formula; symmetry; case; theory; remark; result
Mn3Sn2S2; R-3m; -; SCAN; doubtful: it relaxed to a cell whose proportions differ from the given one's by over 8%; formation energy -0.39 eV per atom
BaGe2O5; C2/c; -; r2SCAN meta-GGA; -; magnetic moment 0.00 μB per atom
LaNiSb; P63mc; -; r2SCAN meta-GGA; -; "mean Bader charge (La) 1.54 e; mean Bader charge (Ni) -0.55 e; mean Bader charge (Sb) -1.00 e"
Sc16MgCo24Ir7; C2/m; (20-1) surface plane; r2SCAN meta-GGA; -; surface energy 1.91 J/m²
amorphous SiO2; -; Fe on Si's site, mean over sites; r2SCAN meta-GGA; "the same calculation in HSE06 failed its lab check; a learned potential made the glass"; "transition level above valence band (+1/0) 0.32 eV; transition level above valence band (0/-1) 2.19 eV; transition level above valence band (-1/-2) 6.34 eV"
Ga4Al3N4As3; Imm2; -; r2SCAN meta-GGA; -; "density of states within about 0.4 eV of the Fermi level 0.074 states/eV per atom; shear modulus (Hill average) 71.42 GPa; Young's modulus (Hill average) 180.3 GPa; Poisson's ratio (Hill average) 0.263; Vickers hardness (empirical estimate) 10.78 GPa; longitudinal speed of sound in a polycrystal 6.625 km/s"
RbCuMnTe2; F222; -; PBEsol+DMFT; -; "largest lasting moment of a d shell in the paramagnet 4.764 μB; largest instantaneous moment of a d shell 4.790 μB"
HfVCo4; F-43m; -; r2SCAN meta-GGA; -; "states at the Fermi level per eV per atom of its element (Hf 5d) 0.26; states at the Fermi level per eV per atom of its element (V 3d) 0.52; states at the Fermi level per eV per atom of its element (Co 3d) 1.01"